Computed values

crystal  symmetry  functional  result
Ni12FeCr3  P4/mmm, tetragonal  DFT (r2SCAN)  avg. Bader vol. (Cr) 9.7 Å³; avg. Bader vol. (Fe) 10.0 Å³; avg. Bader vol. (Ni) 11.3 Å³
NiCr5V6  Immm, orthorhombic  DFT (r2SCAN)  avg. Bader vol. (V) 11.2 Å³; avg. Bader vol. (Cr) 13.7 Å³; avg. Bader vol. (Ni) 15.3 Å³
SnGaPt2Sr  P21/m, monoclinic  DFT (r2SCAN)  avg. Bader vol. (Sr) 18.6 Å³; avg. Bader vol. (Pt) 26.6 Å³; avg. Bader vol. (Ga) 16.0 Å³; avg. Bader vol. (Sn) 20.8 Å³
C14H10ClN3O4  P-1, triclinic  r2SCAN+rVV10  avg. Bader vol. (C) 9.3 Å³; avg. Bader vol. (H) 5.3 Å³; avg. Bader vol. (O) 16.6 Å³; avg. Bader vol. (N) 11.1 Å³; avg. Bader vol. (Cl) 30.3 Å³